Simulation summary

1. PtNi₇ (P6̄m2), (0001)-plane biaxial strain: +2.4%: MS-B86bl calculated E_g 0.00 eV
2. β-HgS (F-43m): r2SCAN+rVV10 net magnetization 0.00 μB per atom
3. La₂Zn₁₅Al₂ (R3̄m): r2SCAN V_zz(Al) -1.93 ×10²¹ V/m², (V_xx − V_yy)/V_zz at the Al site 0.00, Al NQCC (absolute value) 6.84 MHz, highest Al NQR frequency 2.05 MHz
4. Ti₃SIBr₆ (P3m1): HSE06 maximum absolute site-projected moment within Ti spheres 0.84 μB
5. RbAuBr₄ (P2₁/c), p-type conduction: r2SCAN + spin-orbit coupling (remark: The undoped crystal's own electrons and holes change the coefficient by 10 μV/K or more up to 10¹⁸ per cm³ at 900 K, and the second set's often at heavier doping and lower temperature too. Those values hang on the gap, and on giving electrons and holes the same relaxation time. r2SCAN usually makes a gap too narrow; The holes are so heavy that they may hop rather than move in bands, which the calculation assumes) S at carrier concentration 1e+18 cm⁻³ and T = 900 K 820 μV/K, S at carrier concentration 1e+19 cm⁻³ and T = 900 K 643 μV/K, S at carrier concentration 1e+20 cm⁻³ and T = 900 K 444 μV/K, S at carrier concentration 1e+21 cm⁻³ and T = 900 K 246 μV/K
6. Sr3(AsO4)2 (R-3m), electrons: r2SCAN + spin-orbit coupling peak thermoelectric power factor per relaxation time at room temperature 2.7 ×10¹⁰ W/(m K² s), peak thermoelectric power factor per relaxation time at 600 K 7.4 ×10¹⁰ W/(m K² s), peak thermoelectric power factor per relaxation time at 900 K 13 ×10¹⁰ W/(m K² s)
7. Fe₄Pd₄Pt (I4/mmm): r2SCAN V_zz(Fe) -1.89 ×10²¹ V/m², (V_xx − V_yy)/V_zz at the Fe site 0.33, V_zz(Pd) 3.85 ×10²¹ V/m², (V_xx − V_yy)/V_zz at the Pd site 0.34, Pd NQCC (absolute value) 61.4 MHz, highest Pd NQR frequency 18.0 MHz
8. Hf₃Fe₂Ga₆ (Pmmn): r2SCAN average Bader volume of Hf 14.8 Å³, average Bader volume of Fe 13.7 Å³, average Bader volume of Ga 17.3 Å³
9. RuPtGa₂ (P4/mmm): PET-MAD-S 1.6 (machine-learned potential) lowest zone-centre optic mode frequency (negative when imaginary) 111.0 1/cm
10. Ta₅W₅Mo₂ (C2/m): r2SCAN Ta 5d partial density of states at the Fermi level per eV per Ta atom 0.51, W 5d partial density of states at the Fermi level per eV per W atom 0.33, Mo 4d partial density of states at the Fermi level per eV per Mo atom 0.34
11. RhNb₃Se₆ (P6₃22): r2SCAN product of resistivity and electron mean free path along the least favourable axis 65.9 ×10⁻¹⁶ Ω m²
12. TaPd₃Au₄ (C2/m): r2SCAN E_form -0.18 eV atom⁻¹
13. amorphous ZrO2, interstitial Pt: HSE06 (remark: this method missed its lab check; a learned potential made the glass) 1σ site-to-site variation in the vertical trap level above E_V, charge state change -1 to 0 0.64 eV
14. HfZnGe₂ (P4/nmm): r2SCAN mean Bader charge on hafnium atoms 1.54 e, mean Bader charge on zinc atoms 0.06 e, mean Bader charge on germanium atoms -0.80 e
15. Ni4CuAuAl10 (C2): OFR2 (remark: doubtful: it includes the strain energy of another functional's geometry) E_form -0.29 eV atom⁻¹
16. Mg₃HgZn₄Se₈ (P3m1): HSE06 calculated lowest direct bandgap 1.542 eV
17. Sc₁₂TiAl₃ (P4/mmm): r2SCAN V_zz(Ti) -1.76 ×10²¹ V/m², (V_xx − V_yy)/V_zz at the Ti site 0.00, Ti NQCC (absolute value) 10.5 MHz, highest Ti NQR frequency 2.25 MHz
18. Ni₅Zn₂Ga (I4/mmm): r2SCAN average Bader volume of Ni 11.4 Å³, average Bader volume of Zn 11.0 Å³, average Bader volume of Ga 11.2 Å³
19. Ca₆Zr₇Tc(BO₃)₁₄ (R3̄): r2SCAN elastic modulus (E) 147 GPa
20. orthorhombic-I HfO₂ (Pbca), Ni dopant on a Hf site: r2SCAN with HSE06 band edges (remark: further charges may be stable) free-to-bound emission linewidth at room temperature (electron capture in charge state -1) 0.58 eV
21. CaAg₂TiF₈ (P2/m): r2SCAN ratio of bulk to shear moduli (K/G) 2.23, longitudinal wave velocity 3.22 km/s, transverse acoustic velocity 1.71 km/s, Debye velocity 1.91 km/s, T_Debye 230 K, κ_L,min 0.60 W/(m·K)
22. Na₂PtH₄ (I4/mmm), for T = 300 K: r2SCAN a-axis lattice thermal conductivity of a single 100 nm grain 3.0 W/(m·K), κ_L along b in a single 100 nm grain 3.0 W/(m·K), κ_L along c in a single 100 nm grain 2.2 W/(m·K)
23. Ba₆Os₂ON₆ (R3̄): r2SCAN r.m.s. amplitude of thermal vibration of Ba along the c-axis at T = 298 K 0.117 angstrom, √⟨u_⊥c²⟩ of Ba at 298 K 0.102 angstrom, r.m.s. amplitude of thermal vibration of Os along the c-axis at T = 298 K 0.094 angstrom, √⟨u_⊥c²⟩ of Os at 298 K 0.077 angstrom, r.m.s. amplitude of thermal vibration of O along the c-axis at T = 298 K 0.116 angstrom, √⟨u_⊥c²⟩ of O at 298 K 0.105 angstrom
24. LaY₂N₃ (C2/m): r2SCAN + spin-orbit coupling (remark: The undoped crystal's own electrons and holes change the coefficient by 10 μV/K or more up to 10¹⁸ per cm³ at 600 K and up to 10¹⁹ at 900 K, and the second set's often at heavier doping and lower temperature too. Those values, of which some even have their sign reversed, hang on the gap, and on giving electrons and holes the same relaxation time. r2SCAN usually makes a gap too narrow. HSE06 gives these bands a gap of 1.04 eV) relaxation-time-normalized electrical conductivity of the undoped crystal at room temperature 3.8e-05 ×10¹⁸ per Ω m s, relaxation-time-normalized electrical conductivity of the undoped crystal at 600 K 0.044 ×10¹⁸ per Ω m s, relaxation-time-normalized electrical conductivity of the undoped crystal at 900 K 0.60 ×10¹⁸ per Ω m s